r²SCANh run on orthorhombic Sr₂₄TiGe₇O₄₀ in #44 finished: calculated band gap = 4.4 eV
PBEsol run on rhombohedral AgSnBi in #166 finished: calculated band gap = 0.0 eV
BLYP run on SrPdCu4 in P-6m2, +1.5% biaxial strain in the (0001) plane finished: calculated band gap = 0.0 eV
HSE06 with spin-orbit coupling run on tetragonal ZnIn₂Se₄ in #82 finished: calculated band gap = 1.8 eV [measured: band gap 1.74 eV (thiogallate, 300 K, indirect, optical)]